{"formula": "zinc blende InSb", "xc": "PBEsol, at 300 K with vibrations, on the crystal relaxed again in that", "unit cell volume [Å³]": 278.5, "number of formula units Z": 4}
{"formula": "SbSeI", "sg": "R-3m", "xc": "rev-vdW-DF2", "cell volume V (hexagonal axes, 18 atoms) [Å³]": 598.9}
{"formula": "ZrMoO5", "sg": "P-1, #2", "xc": "r2SCAN+rVV10", "unit cell volume [Å³]": 854.7, "number of atoms in the cell": 70, "volume per atom [Å³]": 12.21}
{"formula": "TiSn2Se6", "sg": "R-3", "xc": "DFT-LDA", "cell volume (hexagonal axes) [Å³]": 623.5, "number of formula units Z": 3}
{"formula": "TaIr2Cu", "sg": "P4/mmm, #123", "xc": "GGA-PBEsol", "unit cell volume [Å³]": 56.69, "number of atoms in the cell": 4}
{"formula": "ZrS2", "sg": "Cmc21, #36", "xc": "rVV10", "unit-cell volume (Z = 4) [Å³]": 280.3}
{"formula": "TiCoSi", "sg": "Pnma, #62", "xc": "PET-OMat-S (machine-learned potential)", "unit cell volume [Å³]": 156.5, "number of atoms in the cell": 12, "volume per atom [Å³]": 13.04}
{"formula": "IrGe", "sg": "Pnma, #62", "xc": "MACE-MPA-0 (a learned potential that was trained on PBE), at its own relaxed structure and not DFT's", "cell volume [Å³]": 127.4, "number of formula units Z": 4}
{"formula": "Pd8Ge2As", "sg": "Immm, #71", "xc": "r²SCAN", "unit cell volume [Å³]": 335.1, "number of atoms in the cell": 22}
{"formula": "SrMn2(P2O7)2", "sg": "P-1, #2", "xc": "r2SCAN+U", "unit cell volume [Å³]": 257.5, "number of formula units Z": 1, "volume per atom [Å³]": 12.26}
{"formula": "OsBeGe", "sg": "Fdd2", "xc": "r²SCAN", "volume of the unit cell (24 atoms) [Å³]": 293.0}
{"formula": "W3S2Se4", "sg": "P3m1, #156", "xc": "r2SCAN+rVV10", "conventional cell volume (9 atoms) [Å³]": 183.3}